Calculated properties

orthorhombic Pd3Rh2Y (Cmmm) by r2SCAN meta-GGA => volume 17.2 Å³ per atom
rhombohedral ordered SnS0.25Se0.75 (R-3m), uniaxial strain ε = -2.4% along [1-100] by r2SCAN meta-GGA => volume 26.3 Å³ per atom
orthorhombic Ir3WSi4 (Pmc2_1) by r2SCAN meta-GGA => volume 14.1 Å³ per atom
tetragonal Ir2SrP2 (I4/mmm), uniaxial strain ε = -1.5% along [110] by HSE06 hybrid DFT => volume 18.3 Å³ per atom